Computed values

HSE06 gives AuPSr2 [Fm-3m, #225] a computed lowest direct band-gap energy E_dir of 1.313 eV.